DFT results

lanthanum hexaboride (LaB₆) (Pm3̄m, cubic) by PET-MAD-S 1.6 (machine-learned potential) -> unit cell volume 72.63 Å³, number of atoms in the cell 7